First-principles data

formula & symmetry & method & result \\
\hline
AlGaTe2 & Cm & r²SCAN+D3(BJ) & unit cell volume 744.1 Å³; number of atoms in the cell 24 \\
fluorite-type NiSi2 & - & PBEsol & unit cell volume 156.6 Å³; number of formula units Z 4; volume per atom 13.05 Å³ \\
GeSnO3 & Amm2, #38 & AM05 & unit cell volume (Z = 2) 137.8 Å³ \\
NbO2 & Pa-3, #205 & PBEsol & unit cell volume (12 atoms) 127.3 Å³ \\
Ba5(BO3)3Br & C2221 & r2SCAN & unit cell volume 1262 Å³; number of atoms in the cell 72; volume per atom 17.53 Å³ \\
ZrIBr & Cm, #8 & HSE06+D3(BJ) & unit cell volume (12 atoms) 331.1 Å³ \\
Pu2AgK3O9 & P-3m1, #164 & r²SCAN+U & unit cell volume 227.7 Å³; number of atoms in the cell 15 \\
V2O5 & Cm & r²SCAN+rVV10 & unit cell volume 709.5 Å³; number of formula units Z 8 \\